Calculations on Au11 Pt1 Sr1 (No. 12) with r2SCAN meta-GGA yield a states at the Fermi level of 0.27 per eV per atom. With r2SCAN meta-GGA, we obtain for Y3Pd4Ge4 (Immm) a states at the Fermi level of 0.56 per eV per atom. Calculations on Al2 Ca8 Si1 (No. 71) with r2SCAN meta-GGA yield a states at the Fermi level of 0.34 per eV per atom. With r2SCAN+rVV10, we obtain for RbKAu2Te2 (P-3m1) a states at the Fermi level of 0.020 per eV per atom. Calculations on B2 Ir1 La1 Ru2 (No. 65) with r2SCAN meta-GGA yield a states at the Fermi level of 0.52 per eV per atom. With r2SCAN meta-GGA, we obtain for Y2Co2Ga (Immm) a states at the Fermi level of 0.35 per eV per atom. Calculations on Gd3 Ge3 Ru2 (No. 63) with r2SCAN meta-GGA yield a states at the Fermi level of 0.44 per eV per atom. With r2SCAN meta-GGA, we obtain for Cu4Al (I4/m) a states at the Fermi level of 0.28 per eV per atom. With r2SCAN meta-GGA, we obtain for lacunar spinel GaV4S8 (No. 216) a states at the Fermi level of 0.21 per eV per atom. Calculations on filled skutterudite LaFe4P12 with r2SCAN meta-GGA yield a states at the Fermi level of 0.41 per eV per atom. Calculations on Cr2 Mn1 Si1 (No. 71) with r2SCAN meta-GGA yield a states at the Fermi level of 0.61 per eV per atom. Calculations on Au1 Cs4 I7 (No. 12) with r2SCAN+rVV10 yield a states at the Fermi level of 0.15 per eV per atom. With r2SCAN meta-GGA, we obtain for Al6 Mg1 Pd3 (No. 11) a states at the Fermi level of 0.27 per eV per atom. With r2SCAN meta-GGA, we obtain for Gd1 In2 Ni9 (No. 127) a states at the Fermi level of 0.77 per eV per atom. With r2SCAN meta-GGA, we obtain for Na2 Sn3 Zn1 (No. 8) a states at the Fermi level of 0.20 per eV per atom. With r2SCAN meta-GGA, we obtain for Ti4InSn (C2/m) a states at the Fermi level of 0.64 per eV per atom. With r2SCAN meta-GGA, we obtain for Ba2NiPt4Sn3 (P-4m2) a states at the Fermi level of 0.54 per eV per atom. Calculations on Al16 Ca6 Ir7 (No. 225) with r2SCAN meta-GGA yield a states at the Fermi level of 0.27 per eV per atom. With r2SCAN meta-GGA, we obtain for N3 Si3 Ti4 Y2 (No. 15) a states at the Fermi level of 0.45 per eV per atom. With r2SCAN meta-GGA, we obtain for Ba3 La1 Zn4 (No. 123) a states at the Fermi level of 0.63 per eV per atom. With r2SCAN meta-GGA, we obtain for Cu1 Ni3 Sn4 Y2 (No. 115) a states at the Fermi level of 0.41 per eV per atom. Calculations on Sr2Pd4Zn3In (P-4m2) with r2SCAN meta-GGA yield a states at the Fermi level of 0.38 per eV per atom. Calculations on Mg1 Mn1 Rh2 (No. 123) with r2SCAN meta-GGA yield a states at the Fermi level of 0.59 per eV per atom. With r2SCAN meta-GGA, we obtain for In5 Ir1 Rh4 (No. 123) a states at the Fermi level of 0.30 per eV per atom.